Simulation summary

crystal; space group; functional; result
ErVF₆; Fm3̄m, #225; r2SCAN+U; local magnetic moment on V excluding 4f moments 1.55 μ_B
Tl₃Er₃US₈; R3̄m, #166; r2SCAN+rVV10; local magnetic moment on U excluding 4f moments 1.87 μ_B